Calculated properties

Task: estimate the r²SCAN result for Y4SiSb2 [I-42d].
Answer: magnon bandwidth 629 meV

Task: estimate the r²SCAN result for the complex formed by sulfur substituting for nitrogen and scandium substituting for gallium in gallium nitride.
Answer: lowest energy found relative to the nearest pair (charge +1, 3.23 Å apart) -0.18 eV, lowest energy found relative to the nearest pair (charge +1, 3.73 Å apart) -0.02 eV, lowest energy found relative to the nearest pair (charge +1, 3.74 Å apart) 0.00 eV and lowest energy found relative to the nearest pair (charge +1, 4.54 Å apart) 0.07 eV

Q: What does PBEsol give for Ag3RuF7 [Cm, monoclinic]?
A: The volume is 14 Å³/atom.

Task: estimate the r²SCAN result for YHf2Rh2 [I4/mmm, tetragonal].
Answer: electrons per atom (filled shells, Y 4d) 1.8, band centre from the Fermi level (filled shells, Y 4d) -2.02 eV, electrons per atom (filled shells, Hf 5d) 3.0, band centre from the Fermi level (filled shells, Hf 5d) -2.28 eV, electrons per atom (filled shells, Rh 4d) 8.3 and band centre from the Fermi level (filled shells, Rh 4d) -3.07 eV

Q: What does HSE06 with spin–orbit coupling give for conduction electrons in hexagonal magnesium boron nitride?
A: The highest power factor over relaxation time (300 K) is 2.6 ×10¹⁰ W/(m K² s), the highest power factor over relaxation time (600 K) is 7.2 ×10¹⁰ W/(m K² s) and the highest power factor over relaxation time (900 K) is 12 ×10¹⁰ W/(m K² s).

Q: What does r²SCAN give for CaRuO4 [P-1]?
A: The mean spins with what they induce (Ru) is 2 μB.

Q: What does r²SCAN give for LiMgAuS2 [Pccm, orthorhombic]?
A: The field gradient Vzz (Li) is -0.051 ×10²¹ V/m², the field gradient's asymmetry (Li) is 0.83, the quadrupole coupling size (Li) is 0.050 MHz, the highest NQR line (Li) is 0.028 MHz, the field gradient Vzz (Mg) is 1.06 ×10²¹ V/m² and the field gradient's asymmetry (Mg) is 0.49.

Q: What does r²SCAN give for TlMnAs3S6 [P31c, trigonal]?
A: The largest spin moment within a sphere is 4.34 μB and the best other order less best altermagnet is -0.2 meV per magnetic atom.